First-principles data

1. Ba2AlTaO6 (Fm-3m): SevenNet-0 (machine-learned potential) unit-cell volume (Z = 4) 523.6 Å³
2. tetragonal LiSr₄TaNb₂O₁₂ (I4/mmm): PBEsol unit cell volume 512.0 Å³, number of atoms in the cell 40
3. Sn23O44 (P2/m): r2SCAN cell volume V 850.2 Å³, number of atoms in the cell 67
4. orthorhombic Cu₂SiS₃ (Cmc2₁): r2SCAN unit-cell volume (Z = 4) 418.7 Å³
5. orthorhombic Cs₂PbS₃ (Cmcm): r2SCAN+rVV10 unit cell volume (24 atoms) 834.0 Å³
6. trigonal PbHg₄S₅ (P3m1): r2SCAN unit cell volume 555.7 Å³, number of formula units Z 2
7. orthorhombic WMoRuIr₅ (Pmm2): PBEsol volume of the conventional unit cell (Z = 1) 113.5 Å³, volume per atom 14.19 Å³
8. tetragonal Mg₄AlNbO₈ (I4̄): SevenNet-l3i5 (machine-learned potential) conventional cell volume 364.2 Å³, number of atoms in the cell 28